First-principles data

At the DFT (r2SCAN) level, RbLi2InBr4Cl2 (P-1) shows a volume of the conventional unit cell (10 atoms) of 311.6 Å³. At the DFT (r2SCAN) level, Ba5Te3F4 (P4/mmm) shows a unit-cell volume (12 atoms) of 346.6 Å³ and a volume per atom of 28.88 Å³.